PdSc₃ (Cmcm)
functional: DFT-r2SCAN
site moments (Pd): 0.06 μB

Ag₂SiSe₃ (Cc)
functional: r2SCAN+rVV10 and r2SCAN
elastic constant (C44): 29.5 GPa
elastic constant (C55): 9.5 GPa
elastic constant (C66): 14.3 GPa
elastic constant (C15): 4.5 GPa
elastic constant (C25): -1.9 GPa
elastic constant (C35): 3.5 GPa

Cd₂Sn₄Se₃Te₃ (P2/m), external pressure of 2 GPa
functional: DFT-PBEsol
density of states within about 0.4 eV of the Fermi level: 0.209 states/eV per atom

RuSr₂Rb₃O₆ (C2/m)
functional: DFT-r2SCAN
energy above hull: 11 meV/atom
cohesive energy: 4.37 eV/atom
density: 5.09 g/cm³